Computed values

Compound, Symmetry, Method, Result
Tl3V2Br9, P63/mmc, r2SCAN+U+rVV10, total magnetic moment 0.00 μB per formula unit
YCu4P2, R-3m, r2SCAN, total magnetic moment per formula unit 0.00 μB